Calculated properties

tetragonal LaCuGa5 [P4/mmm]; r2SCAN meta-GGA; plasma frequency: 5.83 eV; rms Fermi velocity: 7.79 ×10⁵ m/s; resistivity times mean free path: 12.5 ×10⁻¹⁶ Ω m²; lowest plasma frequency: 5.16 eV; highest plasma frequency: 6.14 eV; resistivity times mean free path along best axis: 11.5 ×10⁻¹⁶ Ω m²
tetragonal IrCu4Zn5 [P4/mmm]; r2SCAN meta-GGA; plasma frequency: 6.60 eV; rms Fermi velocity: 9.22 ×10⁵ m/s; resistivity times mean free path: 11.1 ×10⁻¹⁶ Ω m²; lowest plasma frequency: 5.09 eV; highest plasma frequency: 7.24 eV; resistivity times mean free path along best axis: 9.29 ×10⁻¹⁶ Ω m²